MgGaSn in I4mm; r2SCAN meta-GGA; average QTAIM charge of Mg: 1.45 e; average QTAIM charge of Ga: -0.81 e; average QTAIM charge of Sn: -0.63 e
Ac2CdOsO8 in P-1; r2SCAN meta-GGA; average QTAIM charge of Cd: 1.22 e; average QTAIM charge of Ac: 2.35 e; average QTAIM charge of Os: 2.91 e; average QTAIM charge of O: -1.10 e
orthorhombic AgAlSeS in I2_12_12_1; r2SCAN meta-GGA; average QTAIM charge of Ag: 0.40 e; average QTAIM charge of Al: 2.29 e; average QTAIM charge of Se: -1.30 e; average QTAIM charge of S: -1.40 e
tetragonal RbAg2Br4 in P4_2/mmc; r2SCAN+rVV10; average QTAIM charge of Rb: 0.84 e; average QTAIM charge of Ag: 0.57 e; average QTAIM charge of Br: -0.50 e
tetragonal LiV4Ru5 in P4/mmm; r2SCAN meta-GGA; average QTAIM charge of Li: 0.82 e; average QTAIM charge of V: 1.13 e; average QTAIM charge of Ru: -1.07 e
Sr3EuRhO6 in R-3c; r2SCAN meta-GGA; average QTAIM charge of Sr: 1.58 e; average QTAIM charge of Eu: 1.85 e; average QTAIM charge of Rh: 1.23 e; average QTAIM charge of O: -1.31 e
monoclinic MnSnGeO5 in C2/c; r2SCAN+U; average QTAIM charge of Mn: 1.58 e; average QTAIM charge of Sn: 2.62 e; average QTAIM charge of Ge: 2.46 e; average QTAIM charge of O: -1.33 e
monoclinic LuNiF6 in C2/m; r2SCAN+U; average QTAIM charge of Lu: 2.41 e; average QTAIM charge of Ni: 1.81 e; average QTAIM charge of F: -0.70 e